Simulation summary

PBE predicts that Heusler GaTiCo2 has a unit-cell volume of 198.6 Å³ and a number of atoms in the cell of 16.
MACE-MPA-0 (machine-learned potential) gives AgIrRu2 (Pmmm, No. 47) a unit-cell volume of 59.19 Å³, a number of formula units Z of 1 and a volume per atom of 14.80 Å³.
PBE predicts that SnAlGaNi2 (P3m1, No. 156) has a unit-cell volume (5 atoms) of 77.05 Å³.
HSEsol gives In3CuSr (I4mm, No. 107) a unit-cell volume of 242.1 Å³ and a number of formula units Z of 2.
r2SCAN gives rutile-type TaO2 a unit-cell volume of 70.26 Å³ and a number of formula units Z of 2.
HSE06 predicts that Mn3CaSiGe3O12 (R-3, No. 148) (remark: not the ground state) has a unit-cell volume (hexagonal axes) of 574.7 Å³, a number of atoms in the cell of 60 and a volume per atom of 9.579 Å³.
r2SCAN gives Y5Ge6 (Cmmm, No. 65) a unit-cell volume (22 atoms) of 491.0 Å³.
r2SCAN predicts that Cu2ZnGeTe4 (I-4) has a unit-cell volume of 435.0 Å³ and a number of atoms in the cell of 16.
HSEsol gives Na2AuP (Cmcm) a unit-cell volume of 337.3 Å³, a number of atoms in the cell of 16 and a volume per atom of 21.08 Å³.
SG4 gives Cd2HgSSe2 (Cm, No. 8) a unit-cell volume (Z = 2) of 327.8 Å³.
PET-MAD-S 1.6 (machine-learned potential) predicts that Be2TeSe (Cmmm, No. 65) has a unit-cell volume (16 atoms) of 332.3 Å³.
PET-OMat-S (machine-learned potential) gives TiV6Mn2 (C2/m) a unit-cell volume of 234.7 Å³ and a number of atoms in the cell of 18.
PBEsol predicts that AlB2-type TaB2 (P6/mmm) has a unit-cell volume of 27.16 Å³, a number of formula units Z of 1 and a volume per atom of 9.052 Å³.
SCAN gives Ni2IrPtSi2 (P3m1, No. 156) a unit-cell volume of 77.06 Å³ and a number of atoms in the cell of 6.
LDA gives Cu2Tl2STe (Amm2, No. 38) a unit-cell volume of 291.7 Å³, a number of formula units Z of 2 and a volume per atom of 24.31 Å³.
r2SCAN+D3(BJ) predicts that BiInSb2Te6 (Cm) has a unit-cell volume of 660.4 Å³, a number of formula units Z of 2 and a volume per atom of 33.02 Å³.
r2SCAN+rVV10 gives CrGeTe3 (R-3, No. 148) a unit-cell volume (hexagonal axes, Z = 6) of 849.3 Å³ and a volume per atom of 28.31 Å³.
r2SCAN gives TiCd2Li2 (P4/m, No. 83) (remark: doubtful) a unit-cell volume (Z = 2) of 181.6 Å³.
PBEsol predicts that Mg2Ba3As4 (C2/m, No. 12) has a unit-cell volume of 516.9 Å³ and a number of formula units Z of 2.
HSE06 predicts that RuWNbTa (P4mm, No. 99) has a unit-cell volume (Z = 1) of 64.67 Å³.
PET-OMat-S (machine-learned potential) predicts that ZrSiC2 (P3m1, No. 156) has a unit-cell volume (Z = 2) of 107.9 Å³.
r2SCAN predicts that CaRu2O5 (Cmcm) has a unit-cell volume of 373.8 Å³ and a number of formula units Z of 4.
r2SCANh gives delafossite CuInO2 (R-3m) a unit-cell volume (hexagonal axes) of 162.7 Å³ and a number of formula units Z of 3.
PBE predicts that NaCl-type AgF has a unit-cell volume (Z = 4) of 126.5 Å³ and a volume per atom of 15.82 Å³.